Simulation summary

crystal & space group & method & result \\
\hline
Cu$_5$Au$_5$Zn$_2$ & #12 & r2SCAN & interband ε2 (0.5 eV) 105; interband ε2 (0.75 eV) 46; interband ε2 (1 eV) 23; interband ε2 (1.25 eV) 12; interband ε2 (1.5 eV) 7.1; interband ε2 (2 eV) 5.5 \\
Sc$_2$FeAl$_3$ & #166 & r2SCAN & interband ε2 (3 eV) 12; interband ε2 (5 eV) 11 \\
Sr$_3$Pt$_2$Sn$_4$ & #12 & r2SCAN & interband ε2 (3 eV) 13; interband ε2 (5 eV) 5.8 \\
Pt$_3$Cu$_2$Au & #164 & r2SCAN & interband ε2 (0.5 eV) 58; interband ε2 (0.75 eV) 49; interband ε2 (1 eV) 36; interband ε2 (1.25 eV) 26; interband ε2 (1.5 eV) 22; interband ε2 (2 eV) 17 \\
Ba$_2$Al$_3$Si & #25 & r2SCAN & interband ε2 (3 eV) 14; interband ε2 (5 eV) 7.6 \\
CdGa$_4$Bi$_4$S & #160 & r2SCAN+rVV10 & interband ε2 (3 eV) 12; interband ε2 (5 eV) 8.3 \\
Zr$_4$AuC$_2$As & #187 & r2SCAN & interband ε2 (3 eV) 15; interband ε2 (5 eV) 8.2 \\
ordered Y$_3$CTe$_{0.5}$Se$_{1.5}$ & #12 & r2SCAN & interband ε2 (3 eV) 5.5; interband ε2 (5 eV) 8.2 \\
PdPtSi & #189 & r2SCAN & interband ε2 (3 eV) 14; interband ε2 (5 eV) 8.1 \\
RuPtGa2 & P4/mmm & r2SCAN & interband ε2 (3 eV) 15; interband ε2 (5 eV) 9.1 \\
Sr$_4$BiP$_2$ & #122 & r2SCAN+rVV10 & interband ε2 (0.5 eV) 23; interband ε2 (0.75 eV) 8.6; interband ε2 (1 eV) 7.1; interband ε2 (1.25 eV) 3.3; interband ε2 (1.5 eV) 1.5; interband ε2 (2 eV) 0.19 \\
Cu$_4$Au & #71 & r2SCAN & interband ε2 (3 eV) 6.6; interband ε2 (5 eV) 6.0 \\
Y$_2$Ni$_3$CuGa$_4$ & #115 & r2SCAN & interband ε2 (3 eV) 8.4; interband ε2 (5 eV) 6.9 \\
Ag$_3$Au$_4$ & #139 & r2SCAN & interband ε2 (0.5 eV) 70; interband ε2 (0.75 eV) 41; interband ε2 (1 eV) 16; interband ε2 (1.25 eV) 7.7; interband ε2 (1.5 eV) 4.6; interband ε2 (2 eV) 2.7 \\
ZrPd6Cu & P4/mmm & r2SCAN & interband ε2 (3 eV) 18; interband ε2 (5 eV) 6.4 \\
Sc8GeP3Te4 & R-3m & r2SCAN & interband ε2 (3 eV) 9.8; interband ε2 (5 eV) 8.6 \\
Sr2Mg3Pd2 & C2/m & r2SCAN & interband ε2 (0.5 eV) 68; interband ε2 (0.75 eV) 55; interband ε2 (1 eV) 35; interband ε2 (1.25 eV) 23; interband ε2 (1.5 eV) 15; interband ε2 (2 eV) 6.8 \\
Ta$_2$RhAu & #99 & r2SCAN & interband ε2 (3 eV) 23; interband ε2 (5 eV) 11 \\
Ni$_5$Ir & #65 & r2SCAN & interband ε2 (0.5 eV) 122; interband ε2 (0.75 eV) 71; interband ε2 (1 eV) 49; interband ε2 (1.25 eV) 43; interband ε2 (1.5 eV) 36; interband ε2 (2 eV) 25 \\
Mg3IrIn3Ge2 & P-62m & r2SCAN & interband ε2 (0.5 eV) 6.1; interband ε2 (0.75 eV) 12; interband ε2 (1 eV) 14; interband ε2 (1.25 eV) 22; interband ε2 (1.5 eV) 27; interband ε2 (2 eV) 29 \\
MgAlSi & #62 & r2SCAN & interband ε2 (0.5 eV) 66; interband ε2 (0.75 eV) 71; interband ε2 (1 eV) 54; interband ε2 (1.25 eV) 39; interband ε2 (1.5 eV) 24; interband ε2 (2 eV) 19 \\
Mg$_2$Ag$_4$Ga$_5$ & #71 & r2SCAN & interband ε2 (0.5 eV) 87; interband ε2 (0.75 eV) 71; interband ε2 (1 eV) 63; interband ε2 (1.25 eV) 41; interband ε2 (1.5 eV) 35; interband ε2 (2 eV) 31 \\
LaAg$_3$Ga$_2$ & #65 & r2SCAN & interband ε2 (0.5 eV) 45; interband ε2 (0.75 eV) 35; interband ε2 (1 eV) 24; interband ε2 (1.25 eV) 23; interband ε2 (1.5 eV) 24; interband ε2 (2 eV) 17 \\
Sc4Rh7Si6 & Im-3m & r2SCAN & interband ε2 (3 eV) 18; interband ε2 (5 eV) 9.9 \\
HfRh5In4 & P4/mmm & r2SCAN & interband ε2 (0.5 eV) 41; interband ε2 (0.75 eV) 37; interband ε2 (1 eV) 28; interband ε2 (1.25 eV) 21; interband ε2 (1.5 eV) 17; interband ε2 (2 eV) 15 \\
Ta$_4$Cr & #87 & r2SCAN & interband ε2 (3 eV) 21; interband ε2 (5 eV) 13 \\
Mg$_{14}$AgIn & #123 & r2SCAN & interband ε2 (3 eV) 2.9; interband ε2 (5 eV) 0.68 \\
ordered In$_{0.8}$Ga$_{0.2}$ & #125 & r2SCAN & interband ε2 (3 eV) 7.5; interband ε2 (5 eV) 1.7 \\
ThSb & #225 & r2SCAN+rVV10 & interband ε2 (0.5 eV) 10; interband ε2 (0.75 eV) 3.8; interband ε2 (1 eV) 2.6; interband ε2 (1.25 eV) 3.4; interband ε2 (1.5 eV) 4.4; interband ε2 (2 eV) 4.5 \\
ScZr$_2$Ru$_4$Ga & #166 & r2SCAN & interband ε2 (0.5 eV) 66; interband ε2 (0.75 eV) 52; interband ε2 (1 eV) 34; interband ε2 (1.25 eV) 25; interband ε2 (1.5 eV) 15; interband ε2 (2 eV) 14 \\
MgPdCu$_4$ & #216 & r2SCAN & interband ε2 (3 eV) 9.7; interband ε2 (5 eV) 4.0 \\
Na$_2$RaSn & #59 & r2SCAN & interband ε2 (0.5 eV) 1.4; interband ε2 (0.75 eV) 3.7; interband ε2 (1 eV) 11; interband ε2 (1.25 eV) 14; interband ε2 (1.5 eV) 21; interband ε2 (2 eV) 17 \\